Cu<sub>2</sub>NiCo<sub>2</sub> (C2/m, monoclinic), -2% strain applied along the [010] axis
functional: PBEsol
longest Co bond length in the first coordination shell: 2.541 Å
⟨ε<sub>⊥</sub>⟩: 0.593 %

Zn<sub>3</sub>Ir<sub>2</sub>Mg<sub>2</sub> (C2/m, monoclinic)
functional: r2SCAN
plasma energy: 4.29 eV
rms band velocity at the Fermi level: 6.65 ×10⁵ m/s
λ × ρ<sub>0</sub>: 18.5 ×10⁻¹⁶ Ω m²
minimum plasma frequency: 3.88 eV
ω<sub>p</sub>,max: 4.89 eV
ρλ product along the best axis: 14.3 ×10⁻¹⁶ Ω m²